formula & functional & result \\
\hline
tetragonal AlInAs₂(112) [zincblende (110)] grown on cubic Y₂O₃(110) & r²SCAN+rVV10 with HSE06 band edges & VBO (film relative to the substrate) 2.78 eV; CBO (film relative to the substrate) -1.50 eV \\
Pbcn MgNb2O6(100) on Pbcn CaNb2O6(100) & r²SCAN+rVV10 with HSE06 band edges & VBO (film relative to the substrate) 0.000414 eV; CBO (film relative to the substrate) -0.102 eV \\
SiC(110) (F4̄3m) grown on tetragonal CdZnTe₂(112) [zincblende (110)] & r²SCAN+rVV10 with HSE06 band edges & VBO (film relative to the substrate) -1.10 eV; CBO (film relative to the substrate) -0.408 eV \\
cubic BP(110) grown on monoclinic BaBiO₃(111) & r²SCAN+rVV10 with HSE06 band edges & VBO (film relative to the substrate) 0.11 eV; CBO (film relative to the substrate) 1.47 eV \\
R-3m LaCuO2(01-12) on P63/mmc YCuO2(11-22), fit 2 & r²SCAN+rVV10 with HSE06 band edges & VBO (film relative to the substrate) -0.533 eV; CBO (film relative to the substrate) -0.645 eV \\
rock-salt CdO(100) grown on tetragonal ZrO₂(001) & r²SCAN+rVV10 with HSE06 band edges & VBO (film relative to the substrate) 1.30 eV; CBO (film relative to the substrate) -3.52 eV \\
rhombohedral SrCN₂(011̄2) grown on tetragonal SnO₂(110) & r²SCAN+rVV10 with HSE06 band edges & VBO (film relative to the substrate) 1.41 eV; CBO (film relative to the substrate) 2.96 eV \\
tetragonal Cu₂HgSiTe₄(110) grown on trigonal SiO₂(101̄1), fit 2 & r²SCAN+rVV10 with HSE06 band edges & VBO (film relative to the substrate) 6.16 eV; CBO (film relative to the substrate) -1.01 eV \\
P63mc PbI2(0001) [4H polytype] on P-6m2 InSe(0001) & r²SCAN+rVV10 with HSE06 band edges & VBO (film relative to the substrate) -0.89 eV \\
cubic BaZrO₃(110) grown on monoclinic BiScO₃(010) & r²SCAN+rVV10 with HSE06 band edges & VBO (film relative to the substrate) -0.44 eV; CBO (film relative to the substrate) 0.65 eV \\
rhombohedral MgAl₂Se₄(0001) grown on tetragonal La₂Pd₂O₅(100) & r²SCAN+rVV10 with HSE06 band edges & VBO (film relative to the substrate) 0.14 eV; CBO (film relative to the substrate) -0.76 eV \\
rhombohedral CaCO₃(213̄4) grown on tetragonal CuGaS₂(110) & r²SCAN+rVV10 with HSE06 band edges & VBO (film relative to the substrate) -2.87 eV; CBO (film relative to the substrate) 2.08 eV \\
rhombohedral CuAlO₂(011̄2) grown on tetragonal AgGaS₂(101), fit 2 & r²SCAN+rVV10 with HSE06 band edges & VBO (film relative to the substrate) 0.192 eV; CBO (film relative to the substrate) 1.42 eV \\
Fm-3m KF(100) on C2/m Sc2Si2O7(110) & r²SCAN+rVV10 with HSE06 band edges & VBO (film relative to the substrate) -2.01 eV; CBO (film relative to the substrate) 0.00309 eV \\
tetragonal GeO₂(100) grown on cubic CdTe(110) & r²SCAN+rVV10 with HSE06 band edges & VBO (film relative to the substrate) -3.76 eV; CBO (film relative to the substrate) -1.31 eV \\
Pna21 MgSiN2(010) on I-42d CuInSe2(101) & r²SCAN+rVV10 with HSE06 band edges & VBO (film relative to the substrate) -1.41 eV; CBO (film relative to the substrate) 3.44 eV \\